Simulation summary

Formula; Symmetry; Functional; Result
Al₂GaP₂As; Imm2, no. 44; DFT (r2SCAN); volume of the conventional unit cell (Z = 2) 254.7 Å³
BeCu₂GeSe₄; I4̄, no. 82; DFT (r2SCAN); "volume of the conventional unit cell 324.2 Å³; number of formula units Z 2; volume per atom 20.26 Å³"
AlIrRuTa; Pmmm, no. 47; DFT (PBEsol); volume of the conventional unit cell (4 atoms) 58.57 Å³
wurtzite-stannite ZnCu₂SiSe₄; -; hybrid DFT (HSE06); volume of the conventional unit cell (Z = 2) 343.9 Å³
Mn2NiAl; P4mm; r2SCAN+rVV10; "volume of the conventional unit cell (8 atoms) 103.4 Å³; volume per atom 12.93 Å³"
matlockite-type SrClF; -; DFT (PBE); "volume of the conventional unit cell 122.4 Å³; number of formula units Z 2"
YNaSTe; R3m; optPBE-vdW; volume of the conventional unit cell (hexagonal axes, 12 atoms) 336.4 Å³
MoV₃Si₂; Fmm2, no. 42; MACE-MPA-0 (machine-learned potential); volume of the conventional unit cell (Z = 4) 320.4 Å³
KP; P2₁2₁2₁, no. 19; r2SCAN+rVV10; "volume of the conventional unit cell 435.2 Å³; number of atoms in the cell 16"
BaPo; Fm3̄m, no. 225; r2SCAN+rVV10; "volume of the conventional unit cell 365.2 Å³; number of formula units Z 4"
CoLaGe₃; I4mm, no. 107; r2SCAN+rVV10; "volume of the conventional unit cell 183.7 Å³; number of atoms in the cell 10; volume per atom 18.37 Å³"
BiSbSeTe₂; P2₁/m, no. 11; r2SCAN+D3(BJ); "volume of the conventional unit cell 320.1 Å³; number of formula units Z 2"
ZnCd₃Te₂Se₂; Pm, no. 6; DFT (PBEsol); "volume of the conventional unit cell 236.9 Å³; number of atoms in the cell 8"
ordered InP₀.₅As₀.₅; P4̄m2, no. 115; DFT (PBE); "volume of the conventional unit cell 112.1 Å³; number of atoms in the cell 4; volume per atom 28.02 Å³"
MnPd4Te; I4/mmm; DFT (r2SCAN); "volume of the conventional unit cell (24 atoms) 431.8 Å³; volume per atom 17.99 Å³"
scheelite-type Mo₂YNaO₈; I4̄, no. 82; DFT (r2SCAN); "volume of the conventional unit cell 302.2 Å³; number of formula units Z 2"